Calculated properties

With r²SCAN+rVV10 and r²SCAN, we obtain for trigonal Sr3Te2Se in P-3m1 a vibrational frequency with the highest IR intensity of 127 cm-1, an intensity of the strongest infrared line of 662 km/mol, a ΣI_IR of 1027 km/mol and a maximum polar LO phonon wavenumber of 181 cm-1.
Calculations on hexagonal calcium ruthenium trioxide (CaRuO3) in P6_322 with PBEsol+U yield a vibrational frequency with the highest IR intensity of 454 cm-1, an intensity of the strongest infrared line of 1344 km/mol, a ΣI_IR of 3463 km/mol and a maximum polar LO phonon wavenumber of 674 cm-1.
With r²SCAN+U and HSE06, we obtain for FeTa2O6 in P42/mnm a vibrational frequency with the highest IR intensity of 213 cm-1, an intensity of the strongest infrared line of 4119 km/mol, a ΣI_IR of 13723 km/mol and a maximum polar LO phonon wavenumber of 876 cm-1.
With r²SCAN+rVV10 and r²SCAN, we obtain for tetragonal KAgSe in P4/nmm a vibrational frequency with the highest IR intensity of 137 cm-1, an intensity of the strongest infrared line of 167 km/mol, a ΣI_IR of 324 km/mol and a maximum polar LO phonon wavenumber of 172 cm-1.
Calculations on Ga2GeO5 in Pnnm with r2SCAN yield a vibrational frequency with the highest IR intensity of 466 cm-1, an intensity of the strongest infrared line of 739 km/mol, a ΣI_IR of 5120 km/mol and a maximum polar LO phonon wavenumber of 864 cm-1.
With r²SCAN and HSE06, we obtain for orthorhombic CuMgO2 in Cmme a vibrational frequency with the highest IR intensity of 462 cm-1, an intensity of the strongest infrared line of 802 km/mol, a ΣI_IR of 2227 km/mol and a maximum polar LO phonon wavenumber of 650 cm-1.
Calculations on SrC2O2N2 in R3c with r2SCAN yield a vibrational frequency with the highest IR intensity of 1506 cm-1, an intensity of the strongest infrared line of 993 km/mol, a ΣI_IR of 4994 km/mol and a maximum polar LO phonon wavenumber of 1601 cm-1.
With r²SCAN+rVV10 and r²SCAN, we obtain for AgC3N2H6S in P-1 a vibrational frequency with the highest IR intensity of 2131 cm-1, an intensity of the strongest infrared line of 904 km/mol, a ΣI_IR of 2289 km/mol and a maximum polar LO phonon wavenumber of 3497 cm-1.